Computed values

Sr4Au2Zn intermetallic [R-3m] by r2SCAN meta-GGA -> formation enthalpy -0.5 eV/atom
tricesium antimonide [P63/mmc] by r²SCAN+rVV10 -> m* of holes parallel to the (001) plane 1.9 m_e, c-axis hole mass mh,c 2.3 m_e